Simulation summary

a dielectric-dependent hybrid+SOC predicts that β-Al0.5In0.25Ga1.25O3/β-Ga2O3 on β-Ga2O3(001) (remark: this method failed a lab check: barrier for holes) has a valence-band offset (β-Al0.5In0.25Ga1.25O3 minus β-Ga2O3) of 0.0669 eV.

HSE06+SOC predicts that the junction between Ge0.9375Si0.0625 and Hg0.0625Zn0.9375S0.0625Se0.9375 on a (110) Ge substrate has a valence-band offset (Ge0.9375Si0.0625 minus Hg0.0625Zn0.9375S0.0625Se0.9375) of 1.378 eV, a theoretical bandgap of Ge0.9375Si0.0625 of 0.740 eV and a theoretical bandgap of Hg0.0625Zn0.9375S0.0625Se0.9375 of 2.107 eV.

a dielectric-dependent hybrid+SOC gives the junction between YIn0.75Al0.25O3 and PbHfO3 on a (001) BaHf0.5Ge0.5O3 substrate a valence-band offset (YIn0.75Al0.25O3 minus PbHfO3) of -0.783 eV, a theoretical bandgap of YIn0.75Al0.25O3 of 5.138 eV and a theoretical bandgap of PbHfO3 of 3.460 eV.

HSE06+SOC gives the junction between Ge and Cd0.5625Zn0.4375S on a (110) Ge substrate a valence-band offset (Ge minus Cd0.5625Zn0.4375S) of 2.05 eV, a theoretical bandgap of Ge of 0.716 eV and a theoretical bandgap of Cd0.5625Zn0.4375S of 2.50 eV.

a dielectric-dependent hybrid+SOC predicts that KTaO3/Ba0.5Pb0.5TiO3 on Ba0.5Pb0.5TiO3(001) has a valence-band offset (KTaO3 minus Ba0.5Pb0.5TiO3) of -1.057 eV, a theoretical bandgap of KTaO3 of 3.795 eV and a theoretical bandgap of Ba0.5Pb0.5TiO3 of 2.553 eV.

a dielectric-dependent hybrid+SOC predicts that the junction between SrTiO3 and Na0.5K0.5NbO3 on a (001) LSAT substrate has a valence-band offset (SrTiO3 minus Na0.5K0.5NbO3) of 0.229 eV, a theoretical bandgap of SrTiO3 of 3.533 eV and a theoretical bandgap of Na0.5K0.5NbO3 of 3.191 eV.

a dielectric-dependent hybrid+SOC predicts that the junction between CaTiO3 and Pb0.5Sr0.5TiO3 on a (001) NaTaO3 substrate has a valence-band offset (CaTiO3 minus Pb0.5Sr0.5TiO3) of -1.144 eV, a theoretical bandgap of CaTiO3 of 3.868 eV and a theoretical bandgap of Pb0.5Sr0.5TiO3 of 2.468 eV.

a dielectric-dependent hybrid+SOC predicts that β-Al1.25Ga0.75O3/β-AlIn0.25Ga0.75O3 on β-AlIn0.25Ga0.75O3(−201) (remark: this method failed a lab check: barrier for holes) has a valence-band offset (β-Al1.25Ga0.75O3 minus β-AlIn0.25Ga0.75O3) of -0.259 eV.